Calculated properties

We ran r2SCAN on Dy2O4Sr (Pnma, No. 62) and found that its vibrational entropy (50 K) is 13.3 J/(mol K), its vibrational entropy (100 K) is 47.6 J/(mol K), its vibrational entropy (200 K) is 116.2 J/(mol K), its vibrational entropy (298 K) is 170.1 J/(mol K), its vibrational entropy (600 K) is 281.4 J/(mol K) and its vibrational entropy (1000 K) is 368.2 J/(mol K).

When AuOCl (R-3) is calculated with r2SCAN, the vibrational entropy (50 K) is 12.3 J/(mol K), the vibrational entropy (100 K) is 31.8 J/(mol K), the vibrational entropy (200 K) is 62.1 J/(mol K), the vibrational entropy (298 K) is 85.2 J/(mol K), the vibrational entropy (600 K) is 132.0 J/(mol K) and the vibrational entropy (1000 K) is 169.2 J/(mol K).

We ran r2SCAN on BCaN3Sr2 (P4/mmm, No. 123) and found that its vibrational entropy (50 K) is 14.7 J/(mol K), its vibrational entropy (100 K) is 51.8 J/(mol K), its vibrational entropy (200 K) is 119.7 J/(mol K), its vibrational entropy (298 K) is 170.8 J/(mol K), its vibrational entropy (600 K) is 275.1 J/(mol K) and its vibrational entropy (1000 K) is 359.1 J/(mol K).

We ran r2SCAN on CN2O2Tm2 (P-3m1, No. 164) and found that its vibrational entropy (50 K) is 9.8 J/(mol K), its vibrational entropy (100 K) is 35.7 J/(mol K), its vibrational entropy (200 K) is 90.3 J/(mol K), its vibrational entropy (298 K) is 136.5 J/(mol K), its vibrational entropy (600 K) is 234.5 J/(mol K) and its vibrational entropy (1000 K) is 315.7 J/(mol K).

When Cr2HfS4 (C2/m) is calculated with r2SCAN, the vibrational entropy (50 K) is 14.0 J/(mol K), the vibrational entropy (100 K) is 54.6 J/(mol K), the vibrational entropy (200 K) is 136.5 J/(mol K), the vibrational entropy (298 K) is 196.7 J/(mol K), the vibrational entropy (600 K) is 312.2 J/(mol K) and the vibrational entropy (1000 K) is 400.4 J/(mol K).

We ran r2SCAN+U on CuNi2IrO6 (R3) and found that its vibrational entropy (50 K) is 8 J/(mol K), its vibrational entropy (100 K) is 37 J/(mol K), its vibrational entropy (200 K) is 112 J/(mol K), its vibrational entropy (298 K) is 181 J/(mol K), its vibrational entropy (600 K) is 332 J/(mol K) and its vibrational entropy (1000 K) is 454 J/(mol K).

When Ba2O6Sc2Sr (I4/mmm, No. 139) is calculated with r2SCAN, the vibrational entropy (50 K) is 22 J/(mol K), the vibrational entropy (100 K) is 79 J/(mol K), the vibrational entropy (200 K) is 188 J/(mol K), the vibrational entropy (298 K) is 274 J/(mol K), the vibrational entropy (600 K) is 448 J/(mol K) and the vibrational entropy (1000 K) is 584 J/(mol K).

When In2O5Si (Pnnm, No. 58) is calculated with r2SCAN, the vibrational entropy (50 K) is 10.4 J/(mol K), the vibrational entropy (100 K) is 38.4 J/(mol K), the vibrational entropy (200 K) is 96.8 J/(mol K), the vibrational entropy (298 K) is 147.2 J/(mol K), the vibrational entropy (600 K) is 261.6 J/(mol K) and the vibrational entropy (1000 K) is 356.8 J/(mol K).